Calculations on Lu3Se4 (I4/mmm, tetragonal) with r²SCAN+rVV10 yield a conventional cell volume of 341.9 Å³ and a number of atoms in the cell of 14.